{"compound": "Ba2LuWO6", "space_group": "R-3m", "method": "r2SCAN+U", "electrons per atom (filled shells, Ba 5p)": 5.9, "band centre from the valence band top (filled shells, Ba 5p) [eV]": -13.02, "electrons per atom (filled shells, Lu 5d)": 1.3, "band centre from the valence band top (filled shells, Lu 5d) [eV]": -4.76, "electrons per atom (filled shells, Lu 4f)": 14, "band centre from the valence band top (filled shells, Lu 4f) [eV]": -3.73}
{"compound": "K3SnSe3", "space_group": "P21/c, no. 14", "method": "r2SCAN+rVV10", "electrons per atom (filled shells, K 3p)": 6.0, "band centre from the valence band top (filled shells, K 3p) [eV]": -13.55, "electrons per atom (filled shells, Sn 5s)": 1.3, "band centre from the valence band top (filled shells, Sn 5s) [eV]": -7.51, "electrons per atom (filled shells, Sn 5p)": 2.3, "electrons per atom (filled shells, Se 4p)": 5.0}
{"compound": "La3NiN", "space_group": "Pnma, no. 62", "method": "r²SCAN", "electrons per atom (filled shells, N 2p)": 3.9, "band centre from the Fermi level (filled shells, N 2p) [eV]": -2.79}
{"compound": "Pb2CdNpO6", "space_group": "P21/c, no. 14", "method": "r2SCAN+U", "electrons per atom (filled shells, Pb 6s)": 1.8, "band centre from the valence band top (filled shells, Pb 6s) [eV]": -5.46, "electrons per atom (filled shells, Pb 6p)": 0.9, "band centre from the valence band top (filled shells, Pb 6p) [eV]": -2.95, "electrons per atom (filled shells, Cd 4d)": 9.9, "band centre from the valence band top (filled shells, Cd 4d) [eV]": -6.65}
{"compound": "Cu2Au6Zn", "space_group": "P42/mnm, no. 136", "method": "r²SCAN", "electrons per atom (filled shells, Cu 3d)": 9.8, "band centre from the Fermi level (filled shells, Cu 3d) [eV]": -2.49, "electrons per atom (filled shells, Au 5d)": 9.8, "band centre from the Fermi level (filled shells, Au 5d) [eV]": -4.69, "electrons per atom (filled shells, Zn 3d)": 10, "band centre from the Fermi level (filled shells, Zn 3d) [eV]": -7.80}
{"compound": "anorpiment (As2S3)", "space_group": "P-1, no. 2", "method": "r2SCAN+rVV10", "electrons per atom (filled shells, As 4s)": 1.8, "band centre from the valence band top (filled shells, As 4s) [eV]": -10.34, "electrons per atom (filled shells, As 4p)": 2.7, "electrons per atom (filled shells, S 3p)": 4.4, "band centre from the valence band top (filled shells, S 3p) [eV]": -2.74}
{"compound": "NdNiGa4", "space_group": "Cmcm, no. 63", "method": "r²SCAN", "electrons per atom (filled shells, Nd 5d)": 2.4, "band centre from the Fermi level (filled shells, Nd 5d) [eV]": -2.78, "electrons per atom (filled shells, Ni 3d)": 8.9, "band centre from the Fermi level (filled shells, Ni 3d) [eV]": -2.36, "electrons per atom (filled shells, Ga 4s)": 1.1, "band centre from the Fermi level (filled shells, Ga 4s) [eV]": -6.47}
{"compound": "Ti6GaN", "space_group": "R-3", "method": "r²SCAN", "electrons per atom (filled shells, N 2p)": 4.2, "band centre from the Fermi level (filled shells, N 2p) [eV]": -5.43}
{"compound": "YZrNi2P2", "space_group": "P63/mmc, no. 194", "method": "r²SCAN", "electrons per atom (filled shells, Y 4d)": 2.2, "band centre from the Fermi level (filled shells, Y 4d) [eV]": -3.01, "electrons per atom (filled shells, Zr 4d)": 3.1, "band centre from the Fermi level (filled shells, Zr 4d) [eV]": -2.92, "electrons per atom (filled shells, Ni 3d)": 8.9, "band centre from the Fermi level (filled shells, Ni 3d) [eV]": -2.33}
{"compound": "SrCa8Ag6", "space_group": "R-3", "method": "r²SCAN", "electrons per atom (filled shells, Ag 4d)": 9.9, "band centre from the Fermi level (filled shells, Ag 4d) [eV]": -5.14}
{"compound": "LuRhIn", "space_group": "Pnma, no. 62", "method": "r²SCAN", "electrons per atom (filled shells, Lu 5d)": 2.0, "band centre from the Fermi level (filled shells, Lu 5d) [eV]": -2.56, "electrons per atom (filled shells, Lu 4f)": 14, "band centre from the Fermi level (filled shells, Lu 4f) [eV]": -5.01, "electrons per atom (filled shells, Rh 4d)": 8.5, "band centre from the Fermi level (filled shells, Rh 4d) [eV]": -2.37}
{"compound": "Zr2Fe12P7", "space_group": "P-6, no. 174", "method": "r²SCAN", "electrons per atom (filled shells, Zr 4d)": 3.2, "band centre from the Fermi level (filled shells, Zr 4d) [eV]": -2.97, "electrons per atom (filled shells, Fe 3d)": 6.9, "band centre from the Fermi level (filled shells, Fe 3d) [eV]": -2.25, "electrons per atom (filled shells, P 3p)": 3.7, "band centre from the Fermi level (filled shells, P 3p) [eV]": -5.37}
{"compound": "La2Pt3InGa4", "space_group": "P-4m2, no. 115", "method": "r²SCAN", "electrons per atom (filled shells, Ga 4p)": 2.1, "band centre from the Fermi level (filled shells, Ga 4p) [eV]": -3.05}
{"compound": "Ca8Pt2Zn", "space_group": "Cm, no. 8", "method": "r²SCAN", "electrons per atom (filled shells, Pt 5d)": 9.5, "band centre from the Fermi level (filled shells, Pt 5d) [eV]": -3.16, "electrons per atom (filled shells, Zn 3d)": 10, "band centre from the Fermi level (filled shells, Zn 3d) [eV]": -7.09}
{"compound": "Ag3O4", "space_group": "P21/c", "method": "r²SCAN", "electrons per atom (filled shells, Ag 4d)": 9.2, "band centre from the Fermi level (filled shells, Ag 4d) [eV]": -4.49, "electrons per atom (filled shells, O 2p)": 4.9, "band centre from the Fermi level (filled shells, O 2p) [eV]": -3.80}
{"compound": "Ni4Ir3Zn", "space_group": "C2/m, no. 12", "method": "r²SCAN", "electrons per atom (filled shells, Ni 3d)": 8.8, "band centre from the Fermi level (filled shells, Ni 3d) [eV]": -2.15, "electrons per atom (filled shells, Ir 5d)": 8.0, "band centre from the Fermi level (filled shells, Ir 5d) [eV]": -3.52, "electrons per atom (filled shells, Zn 3d)": 10, "band centre from the Fermi level (filled shells, Zn 3d) [eV]": -7.52}
{"compound": "rutile MgF2", "space_group": "P42/mnm, no. 136", "method": "r²SCAN", "electrons per atom (filled shells, F 2p)": 5.8, "band centre from the valence band top (filled shells, F 2p) [eV]": -1.60}
{"compound": "BaScOsO6", "space_group": "P312", "method": "r²SCAN", "electrons per atom (filled shells, O 2p)": 4.9, "band centre from the Fermi level (filled shells, O 2p) [eV]": -3.69}
{"compound": "MgNbNiIr", "space_group": "F-43m, no. 216", "method": "r²SCAN", "electrons per atom (filled shells, Nb 4d)": 4.4, "band centre from the Fermi level (filled shells, Nb 4d) [eV]": -3.19, "electrons per atom (filled shells, Ni 3d)": 8.8, "band centre from the Fermi level (filled shells, Ni 3d) [eV]": -2.60, "electrons per atom (filled shells, Ir 5d)": 8.1, "band centre from the Fermi level (filled shells, Ir 5d) [eV]": -3.53}
{"compound": "SmCu4Ag", "space_group": "F-43m", "method": "r²SCAN", "electrons per atom (filled shells, Sm 5d)": 2.7, "band centre from the Fermi level (filled shells, Sm 5d) [eV]": -2.64, "electrons per atom (filled shells, Cu 3d)": 9.7, "band centre from the Fermi level (filled shells, Cu 3d) [eV]": -3.04, "electrons per atom (filled shells, Ag 4d)": 9.8, "band centre from the Fermi level (filled shells, Ag 4d) [eV]": -5.04}
{"compound": "Y2PtGe6", "space_group": "Amm2, no. 38", "method": "r²SCAN", "electrons per atom (filled shells, Y 4d)": 2.2, "band centre from the Fermi level (filled shells, Y 4d) [eV]": -2.81, "electrons per atom (filled shells, Pt 5d)": 8.9, "band centre from the Fermi level (filled shells, Pt 5d) [eV]": -4.50, "electrons per atom (filled shells, Ge 4s)": 1.4, "band centre from the Fermi level (filled shells, Ge 4s) [eV]": -8.80}
{"compound": "CoSbS", "space_group": "Pbca", "method": "r²SCAN", "electrons per atom (filled shells, S 3p)": 4.5, "band centre from the valence band top (filled shells, S 3p) [eV]": -4.35}
{"compound": "La2Pd2Pt6P", "space_group": "Amm2, no. 38", "method": "r²SCAN", "electrons per atom (filled shells, Pt 5d)": 8.9, "band centre from the Fermi level (filled shells, Pt 5d) [eV]": -3.36, "electrons per atom (filled shells, P 3p)": 3.5, "band centre from the Fermi level (filled shells, P 3p) [eV]": -5.36}
{"compound": "NbVGe4", "space_group": "C2/m, no. 12", "method": "r²SCAN", "electrons per atom (filled shells, Nb 4d)": 4.5, "band centre from the Fermi level (filled shells, Nb 4d) [eV]": -2.19, "electrons per atom (filled shells, V 3d)": 4.0, "band centre from the Fermi level (filled shells, V 3d) [eV]": -1.32, "electrons per atom (filled shells, Ge 4s)": 1.4, "band centre from the Fermi level (filled shells, Ge 4s) [eV]": -8.21}
{"compound": "KIn2CrCl6", "space_group": "P21/c, no. 14", "method": "r2SCAN+U+rVV10", "electrons per atom (filled shells, K 3p)": 6.0, "band centre from the valence band top (filled shells, K 3p) [eV]": -12.95, "electrons per atom (filled shells, In 5s)": 1.9, "band centre from the valence band top (filled shells, In 5s) [eV]": -1.99, "electrons per atom (filled shells, In 5p)": 0.8, "electrons per atom (filled shells, Cr 3d)": 4.4}
{"compound": "Eu(NH3)2(BH4)2", "space_group": "Pbcn, no. 60", "method": "r2SCAN+rVV10", "electrons per atom (filled shells, N 2p)": 4.3, "band centre from the valence band top (filled shells, N 2p) [eV]": -8.12, "electrons per atom (filled shells, H 1s)": 0.7, "band centre from the valence band top (filled shells, H 1s) [eV]": -7.75, "electrons per atom (filled shells, Eu 5d)": 1.0, "band centre from the valence band top (filled shells, Eu 5d) [eV]": -6.80}
{"compound": "SrSc2MgAu4", "space_group": "R-3m, no. 166", "method": "r²SCAN", "electrons per atom (filled shells, Sc 3d)": 2.0, "band centre from the Fermi level (filled shells, Sc 3d) [eV]": -2.25, "electrons per atom (filled shells, Au 5d)": 9.7, "band centre from the Fermi level (filled shells, Au 5d) [eV]": -5.01}
{"compound": "Sr5Al5Bi", "space_group": "P-6m2, no. 187", "method": "r²SCAN", "electrons per atom (filled shells, Al 3p)": 2.7, "band centre from the Fermi level (filled shells, Al 3p) [eV]": -2.41, "electrons per atom (filled shells, Bi 6s)": 1.8, "band centre from the Fermi level (filled shells, Bi 6s) [eV]": -10.91, "electrons per atom (filled shells, Bi 6p)": 4.7, "band centre from the Fermi level (filled shells, Bi 6p) [eV]": -2.38}
{"compound": "BiNiSc2O6", "space_group": "R3", "method": "r2SCAN+U", "electrons per atom (filled shells, Bi 6s)": 1.5, "band centre from the valence band top (filled shells, Bi 6s) [eV]": -8.75, "electrons per atom (filled shells, Bi 6p)": 1.2, "band centre from the valence band top (filled shells, Bi 6p) [eV]": -4.67, "electrons per atom (filled shells, Ni 3d)": 8.2, "band centre from the valence band top (filled shells, Ni 3d) [eV]": -3.28}
{"compound": "Ag2Au3In2", "space_group": "C2/m, no. 12", "method": "r²SCAN", "electrons per atom (filled shells, In 5p)": 2.4, "band centre from the Fermi level (filled shells, In 5p) [eV]": -3.89}
{"compound": "Mn2Pd9Ga", "space_group": "P4/mmm, no. 123", "method": "r²SCAN", "electrons per atom (filled shells, Mn 3d)": 5.4, "band centre from the Fermi level (filled shells, Mn 3d) [eV]": -2.88, "electrons per atom (filled shells, Pd 4d)": 9.3, "band centre from the Fermi level (filled shells, Pd 4d) [eV]": -2.71, "electrons per atom (filled shells, Ga 4s)": 1.2, "band centre from the Fermi level (filled shells, Ga 4s) [eV]": -6.43}
{"compound": "Na3LiPu2Te6", "space_group": "C2/m, no. 12", "method": "r2SCAN+rVV10", "electrons per atom (filled shells, Pu 6d)": 2.4, "electrons per atom (filled shells, Pu 5f)": 5.2, "band centre from the valence band top (filled shells, Pu 5f) [eV]": -1.32, "electrons per atom (filled shells, Te 5s)": 1.7, "band centre from the valence band top (filled shells, Te 5s) [eV]": -9.93, "electrons per atom (filled shells, Te 5p)": 4.6}